{"compound": "triclinic Be7Al8ReSi8N24", "space_group": "P1", "method": "r2SCAN", "shear modulus [GPa]": 138, "modulus of elasticity [GPa]": 342}
{"compound": "Pt(100) on a ScVO4(101) substrate", "method": "r2SCAN+rVV10", "minimum interfacial distance [Å]": 2.15, "potential step due to the interface dipole [eV]": 1.46}
{"compound": "rhombohedral NaLi2NpI6", "space_group": "R3", "method": "r2SCAN+rVV10", "magnetization [T]": 0.13}
{"compound": "CaSc2Ga3", "space_group": "P4/mmm", "method": "r2SCAN", "formation energy from the elements [eV atom⁻¹]": -0.6}